Calculated properties

formula  symmetry  system  method  remark  electronic heat capacity coefficient γ [mJ/(mol K²)]
La5CoSn  P4/mmm  -3.6% biaxial strain in the (001) plane  PBEsol+DMFT  -  19.537
Rh5Fe  P4/mmm  at 5 GPa  PBEsol+DMFT  not the ground state  42.402
Pt₄Ni₄Ga  I4/mmm, no. 139  (1 1 0) face, 11.1 Å thick film  PBEsol+DMFT  -  63.522
Ru2ZnAl3  P4/mmm  -  PBEsol+DMFT  -  3.708
RuCrP₂  Pmc2₁, no. 26  -  PBEsol+DMFT  -  10.716
Hf₃TiFe₂  Amm2, no. 38  -  PBEsol+DMFT  -  25.806
Mn5Co  P-62m  -  PBEsol+DMFT  -  24.102
Ta₂WVTe₈  P3m1, no. 156  ε_biax = -0.8% in the (0001) plane  PBEsol+DMFT  -  37.69
Nb7Mn  I4/mmm  -  PBEsol+DMFT  -  23.928
HfTa₂VC₃  R3m, no. 160  -  PBEsol+DMFT  -  13.769
Fe₂AlSi  P4/mmm, no. 123  (1 1 0) face, 11.8 Å thick film  PBEsol+DMFT  -  24.960
VW₃Se₈  Pmm2, no. 25  ε_biax = -1.5% in the (010) plane, all other strains zero  PBEsol+DMFT  -  8.18